| crystal | space group | case | theory | remark | result |
|---|---|---|---|---|---|
| Y$_{3}$Mn$_{3}$S$_{8}$ | R-3m | neutral antisite S on the Mn sublattice (6-fold site), 28-atom supercell, elemental reference states | DFT-r2SCAN | not the ground state; doubtful: it includes the strain energy of another functional's geometry | formation energy 4.59 eV |
| Ag$_{2}$HgSI$_{2}$ | Cmc2$_{1}$ | - | r²SCAN + SOC | - | σ$_{a}$/τ (undoped, 900 K) 0.00018 ×10¹⁸ per Ω m s; conductivity-to-relaxation-time ratio (undoped, b direction, 900 K) 0.00023 ×10¹⁸ per Ω m s; intrinsic c-axis conductivity per unit relaxation time (σ$_{c}$/τ) at T = 900 K 0.00025 ×10¹⁸ per Ω m s |
| SrRhF$_{6}$ | P-1 | - | DFT-r2SCAN | - | max. phonon frequency 664 1/cm; frequency of the uppermost LO branch as q → 0 652 1/cm; centroid of the phonon DOS 284 1/cm; Debye temperature from the first moment of the phonon density of states 545 K; largest frequency gap in the phonon band structure 154 1/cm; zero-point energy (ZPE) 52.8 meV per atom |
| PbFe$_{2}$(AsO$_{4}$)$_{2}$(OH)$_{2}$ | C2/m | - | r²SCAN+U | - | Néel temperature 34 K; mean-field transition temperature T$_{MF}$ 119 K; Curie-Weiss temperature θ$_{CW}$ -131 K; width of the magnon spectrum 12 meV; fastest spin-wave speed 5.7 km/s |
| RbFeO6Cl | P312 | - | LDA+U | doubtful | harmonic mean of the directional hole effective masses 2.046 m0 |
| Ba$_{4}$GaNb$_{3}$O$_{12}$ | Im-3m | - | DFT-HSE06 | - | largest magnitude of the magnetisation integrated over one Nb-centred atomic sphere 0.32 μ_B |
| Ba$_{8}$P$_{5}$At | I-4 | - | r²SCAN+rVV10 shifted to the HSE06 gap | - | static refractive index n(0) 2.80; electronic dielectric constant 7.86; refractive index n (λ = 589 nm) 3.57; Δn (long-wavelength limit) 0.056; 589 nm birefringence 0.043; direct optical absorption onset E$_{onset}$ at 1 μm⁻¹ 1.83 eV |
| SrCaGaGe | Amm2 | - | DFT-r2SCAN | - | N_4d(E$_{F}$) of Sr in states/(eV·Sr atom) 0.24; N_3d(E$_{F}$) of Ca in states/(eV·Ca atom) 0.27; N_4s(E$_{F}$) of Ga in states/(eV·Ga atom) 0.011; N_4p(E$_{F}$) of Ga in states/(eV·Ga atom) 0.38; N_4s(E$_{F}$) of Ge in states/(eV·Ge atom) 0.002; N_4p(E$_{F}$) of Ge in states/(eV·Ge atom) 0.18 |
| Sn$_{4}$GeS$_{6}$ | Cc | - | r²SCAN+rVV10 | - | 5s-projected electron count per Sn site in the occupied bands 1.8; normalized first moment of the occupied Sn 5s projected density of states about the VBM -5.45 eV; 5p-projected electron count per Sn site in the occupied bands 1.7; 4s-projected electron count per Ge site in the occupied bands 1.2; normalized first moment of the occupied Ge 4s projected density of states about the VBM -10.91 eV; 4p-projected electron count per Ge site in the occupied bands 2.2 |
| Y$_{3}$ZnN | Pm-3m | - | DFT-r2SCAN | - | average Bader volume per Y atom 17.9 Å^3; average Bader volume per Zn atom 38.9 Å^3; average Bader volume per N atom 15.6 Å^3 |
| CaAl$_{12}$ | I4/mmm | - | DFT-r2SCAN | metallic, and in good metals electrons carry most of the heat | bulk/shear modulus ratio 2.42; longitudinal sound velocity 6.77 km/s; transverse sound velocity 3.49 km/s; Debye-averaged speed of sound 3.91 km/s; θ$_{D}$ 447 K; minimum lattice thermal conductivity κ$_{min}$ 1.1 W/m·K |
| Hf$_{2}$Pd$_{2}$InBi | I-42d | conduction electrons | r²SCAN + SOC | The undoped crystal's own electrons and holes change the coefficient by 10 μV/K or more up to 10¹⁹ per cm³ at 600 K and up to 10²⁰ at 900 K, and the second set's often at heavier doping and lower temperature too. Those values hang on the gap, and on giving electrons and holes the same relaxation time. HSE06 gives these bands a gap of 0.46 eV | S at carrier concentration 1e+18 cm⁻³ and T = 900 K -45 μV/K; S at carrier concentration 1e+19 cm⁻³ and T = 900 K -104 μV/K; S at carrier concentration 1e+20 cm⁻³ and T = 900 K -256 μV/K; S at carrier concentration 1e+21 cm⁻³ and T = 900 K -121 μV/K |
| RbCuMnSe2 | I-4m2 | - | DFT-r2SCAN | - | total magnetic moment per atom 0.00 Bohr magnetons per atom |
| cubic VH$_{2}$(111)/hexagonal MoTe$_{2}$(0001) interface | - | - | r²SCAN+rVV10 with HSE06 band edges | this method failed a lab check: a barrier's change between two metals on one substrate | n-type barrier height 0.232 eV; p-type barrier height 0.977 eV |
| C10H8Cl2CoN2 | P-1 | - | r²SCAN+rVV10 shifted to the HSE06 gap | - | direct optical absorption onset E$_{onset}$ at 1 μm⁻¹ 3.25 eV; computed absorption onset relative to the band gap 0.00 eV; direct optical absorption onset E$_{onset}$ at 10 μm⁻¹ 4.63 eV; optical absorption coefficient for vertical transitions at a wavelength of 589 nm 0.00 per μm; limiting efficiency of a 0.5-micrometre-thick solar cell based on the direct absorption spectrum 2.4 % |
| InSn$_{2}$Se$_{4}$ | I-42d | (110) facet, 10.4 Å thin film | DFT-PBEsol | - | surface energy σ 0.41 J m⁻² |